Computed values

Compound	Space group	Functional	Result
Zr$_2$Ag$_2$InSn$_3$	Fmmm	PET-OMat-S (machine-learned potential)	cell volume 691.1 Å³; number of formula units Z 4; volume per atom 21.60 Å³
cesium fluorosilicate (Cs$_2$SiF$_6$)	P-3m1	r2SCAN meta-GGA	cell volume V 508.1 Å³; number of formula units Z 3
TiRuFeGe	F-43m	r2SCAN+rVV10	conventional cell volume 204.5 Å³; number of atoms in the cell 16
InS	Fm-3m	MACE-MPA-0 (machine-learned potential)	conventional cell volume (Z = 4) 180.6 Å³
La$_3$AlP	Cmcm	r2SCAN meta-GGA	cell volume V 647.0 Å³; number of atoms in the cell 20
Cs$_2$ThNi$_6$P$_6$	I4/mmm	r2SCAN meta-GGA	unit cell volume (30 atoms) 572.7 Å³
Mn$_2$CoNi$_{12}$	C2/m	MACE-MPA-0 (machine-learned potential)	unit cell volume (30 atoms) 333.2 Å³
CaBe$_2$CS	P3m1	DFT (PBE)	unit cell volume (5 atoms) 64.78 Å³
L12 LaPb$_3$	-	r2SCAN meta-GGA	cell volume V (4 atoms) 121.1 Å³
LiSc$_2$TaO$_6$	P2$_1$/c	MACE-MPA-0 (machine-learned potential)	conventional cell volume 228.3 Å³; number of atoms in the cell 20
tin carbide (SnC)	P4$_2$/mnm	rev-vdW-DF2	volume of the conventional unit cell 137.4 Å³; number of formula units Z 4; volume per atom 17.18 Å³
rutile niobium dioxide	P4$_2$/mnm	SevenNet-0 (machine-learned potential)	volume of the conventional unit cell 73.31 Å³; number of atoms in the cell 6
K$_2$W$_3$Mo$_3$S$_6$	P-6	r2SCAN meta-GGA	unit cell volume 302.1 Å³; number of formula units Z 1
WMoS$_2$Se$_2$	P3m1	GFN1-xTB (tight binding)	conventional cell volume 109.9 Å³; number of formula units Z 1
SbP$_3$	P1	r2SCAN+D3(BJ)	unit cell volume 90.30 Å³; number of atoms in the cell 4
Cu$_9$Co$_3$B$_8$O$_{24}$	P1	r2SCAN+U	unit cell volume (44 atoms) 440.9 Å³
Fe2Pd2Ni3	C2/m	EAM (force field)	cell volume V 173.6 Å³; number of formula units Z 2
Rb$_2$LiNp$_2$Se$_6$	C2/m	r2SCAN+rVV10	unit cell volume (22 atoms) 703.6 Å³; volume per atom 31.98 Å³
MgHg$_3$Se$_3$Te	Amm2	HSE06 hybrid DFT	unit cell volume 482.1 Å³; number of formula units Z 2
BaSrNiPoO$_6$	I-4	r2SCAN+U	cell volume (20 atoms) 273.8 Å³
silicon carbide (SiC)	P-6m2	r2SCAN+rVV10	unit cell volume 332.5 Å³; number of atoms in the cell 32; volume per atom 10.39 Å³
K$_3$RbMg$_4$Bi$_4$	I4mm	PBEsol0	unit cell volume 797.7 Å³; number of atoms in the cell 24
CaSnVO$_5$	C2/c	r2SCAN+U	cell volume V 418.6 Å³; number of atoms in the cell 32; volume per atom 13.08 Å³
Ti$_5$TaN$_6$	C2/m	r2SCAN+rVV10	unit cell volume 231.4 Å³; number of atoms in the cell 24